| Compound | Space group | Theory | E above hull [meV per atom] | Cohesion energy [eV atom⁻¹] | Electronic DOS g(EF) [per eV per atom] | Sommerfeld constant without mass enhancement [mJ/(mol K²)] | Density [g/cm³] |
|---|---|---|---|---|---|---|---|
| LaFeGe2 | Cmmm, #65 | DFT-r2SCAN | 59 | 4.62 | 0.53 | 4.96 | 6.97 |